Computed values

Task: estimate the r²SCAN result for LaPtSn2 [P21/m].
Answer: elastic stiffness C44 42.0 GPa, elastic stiffness C55 34.3 GPa, elastic stiffness C66 38.7 GPa, elastic stiffness C15 -3.7 GPa, elastic stiffness C25 2.7 GPa and elastic stiffness C35 -8.4 GPa